First-principles data

LaZnAsO (R-3m) (temperature: 300) was studied in Boltzmann equation in PET-OMat (on a structure that the potential relaxed and DFT didn't), where its free path beyond which half of the heat is carried at 300 K by the Boltzmann equation in a learned potential equals 48.2 nm.